Q: What does PBEsol give for Ni5Te8 (space group #12) (remark: doubtful)?
A: The heat of formation is -0.2 eV atom⁻¹.